We ran r²SCAN+U shifted to the HSE06 gap on CsMn2P6O18 (space group P-1) and found that its photovoltaic efficiency limit of a 0.5 μm film from direct optical transitions is 10.2 %.

We ran r²SCAN+rVV10 shifted to the HSE06 gap on SrGeS2 (space group C2/m) and found that its photovoltaic efficiency limit of a 0.5 μm film from direct optical transitions is 27.5 %.